{"formula": "HgBa2CaCu2O6 (P4/mmm, Z = 1, annealed in O2)", "source": "lab-measured", "conventional cell volume [Å³]": 190}